First-principles data

We ran DFT (r2SCAN) on the epsilon-iron monosilicide(001) surface (P213, no. 198) (11.1 Å thick film) (remark: doubtful) and found that its work function φ is 4.61 eV.